DFT-r2SCAN predicts that TlAuI$_2$ (thallium gold iodide) in C2/m has a shortest distance from I to its first shell of neighbours of 2.577 Å and a longest distance from I to its first shell of neighbours of 2.577 Å.